Calculations on Ta4FeGa [P4/mcc] with r2SCAN meta-GGA yield a states at the Fermi level per eV per atom of its element (Ta 5d) of 0.58, a states at the Fermi level per eV per atom of its element (Fe 3d) of 0.78, a states at the Fermi level per eV per atom of its element (Ga 4s) of 0.013 and a states at the Fermi level per eV per atom of its element (Ga 4p) of 0.16.

With r²SCAN+rVV10, we obtain for NaTl2SbS4 [No. 31] a formation energy of -0.51 eV/atom.

Calculations on V3O5F3 [Cc] with r²SCAN+U yield an elastic constant (C11) of 138 GPa, an elastic constant (C12) of 21.5 GPa, an elastic constant (C13) of 34.0 GPa, an elastic constant (C22) of 85.0 GPa, an elastic constant (C23) of 28.1 GPa and an elastic constant (C33) of 144 GPa.

With r²SCAN shifted to the HSE06 gap+SOC, we obtain for Na2BiInCl6 [No. 146] a theoretical onset above band gap of 0.03 eV, an onset of direct absorption at 10 per μm of 2.80 eV, a direct absorption at 589 nm of 0.00 per μm and an efficiency of an ideal solar cell 0.5 μm thick by direct absorption of 6.5 %.

With r2SCAN meta-GGA, we obtain for Ni2Ge3 [No. 62] a bulk modulus of 123 GPa.

With r²SCAN+SOC, we obtain for ZrGe2O6 [No. 15] a valence spin splitting of 0.00 meV, a valence spin splitting coefficient α of 0.00 eV Å, a conduction spin splitting of 0.00 meV and a conduction spin splitting coefficient α of 0.00 eV Å.

Calculations on ZnIn5S8 [No. 216] with r2SCAN meta-GGA yield a bulk modulus of 69 GPa.

With r2SCAN meta-GGA, we obtain for Ni4Rh4Pt [No. 139] a magnetic moment of 0.87 μB/atom.

With r²SCAN+rVV10, we obtain for RbAuTe [P63/mmc] a shear modulus of 18 GPa and a Young's modulus of 45 GPa.

Calculations on BaCrIO6 [No. 149] with r2SCAN meta-GGA yield an energy above hull of 85 meV/atom, a cohesive energy of 4.36 eV/atom, a density of 5.10 g/cm³ and a formation energy with spin-orbit coupling of -1.705 eV/atom.

Calculations on a missing oxygen atom (V_{O}) in BaAl2(P2O7)2 [No. 2] (Wyckoff 2i, at 0.07 0.68 0.26 in direct coordinates) with r²SCAN with HSE06 band edges yield a transition level above valence band (+2/+1) of 2.47 eV, a transition level below conduction band (+2/+1) of 5.00 eV, a transition level above valence band (+1/0) of 2.51 eV, a transition level below conduction band (+1/0) of 4.96 eV, a transition level above valence band (0/-1) of 6.80 eV and a transition level below conduction band (0/-1) of 0.67 eV.

Calculations on Sr3V2S8 [No. 166] with r2SCAN meta-GGA yield a formation energy of -1.58 eV/atom.

With ensemble Monte Carlo (on r²SCAN's valleys corrected by HSE06), we obtain for ordered Hg0.4Zn0.6Se [No. 5] (bands: hse06, direction: fastest, kelvin: 300, field: 100, length: 50) a maximum drift velocity of electrons of 1.87 10⁷ cm/s, a field at which electrons reach 90% of their maximum velocity of 13 kV/cm, a field at the electrons' peak velocity of 17 kV/cm, a fall of the electrons' velocity between the field of its maximum and twice that field of 34 %, a drift velocity of electrons at 100 kV/cm of 0.67 10⁷ cm/s and a mean energy of electrons at 100 kV/cm of 1.274 eV.

With r2SCAN meta-GGA, we obtain for a configurationally random alloy of Ti3Al0.75Si0.25C2 [No. 194] a volume of 12.5 Å³/atom.

Calculations on N substituting for Si at the TiSi(111)/Si(001) interface (1.12×10¹⁴ atoms/cm²) with r2SCAN meta-GGA (remark: another sort of site lies lower; the reference site may not be converged; an idealized interface; this method failed its lab check) yield a segregation energy (from the interior of Si) of -2.32 eV, a segregation energy (from the interior of TiSi) of -1.42 eV and a partition energy (inside TiSi less inside Si) of -0.91 eV.

With r2SCAN meta-GGA, we obtain for ordered TlInBr0.5Cl2.5 [No. 1] a bulk modulus of 14 GPa.